When Ti4N5 [I4/m, no. 87] is calculated with r2SCAN meta-GGA, the unit cell volume is 183.1 Å³, the number of atoms in the cell is 18 and the volume per atom is 10.17 Å³.
When Rb2PbF6 (rubidium hexafluoroplumbate) [P-3m1, no. 164] is calculated with r2SCAN0, the unit cell volume (9 atoms) is 155.0 Å³ and the volume per atom is 17.22 Å³.
When TlIF6 [R-3m] is calculated with r2SCAN meta-GGA, the unit cell volume (hexagonal axes) is 424.6 Å³ and the number of formula units Z is 3.
When LiHg2GaTe4 [I-4, no. 82] is calculated with MACE-MPA-0 (machine-learned potential), the unit cell volume is 540.8 Å³, the number of atoms in the cell is 16 and the volume per atom is 33.80 Å³.
We ran MACE-MPA-0 (machine-learned potential) on TiOsFeAl [F-43m, no. 216] and found that its unit cell volume (Z = 4) is 217.3 Å³ and its volume per atom is 13.58 Å³.
When Zr3SiC2 [P63/mmc, no. 194] is calculated with r2SCAN meta-GGA, the unit cell volume (Z = 2) is 182.6 Å³ and the volume per atom is 15.22 Å³.
When ScTiCu [Cmmm, no. 65] is calculated with PET-OMat-S (machine-learned potential), the unit cell volume (Z = 4) is 208.1 Å³ and the volume per atom is 17.34 Å³.
When Au7Ga3 [P63mc, no. 186] is calculated with r2SCAN meta-GGA, the unit cell volume is 359.0 Å³, the number of atoms in the cell is 20 and the volume per atom is 17.95 Å³.